Compound, Symmetry, Functional, Mean Bader basin volume V_Bader of Co [Å^3], Mean Bader basin volume V_Bader of Ni [Å^3], Mean Bader basin volume V_Bader of Ga [Å^3]
Co5NiGa6, No. 65, r2SCAN, 11.9, 12.1, 11.6